Calculated properties

| crystal | space group | theory | volume of the conventional unit cell [Å³] | number of formula units Z |
|---|---|---|---|---|
| InAlBi₂ | P4̄m2 | revPBE | 149.1 | 1 |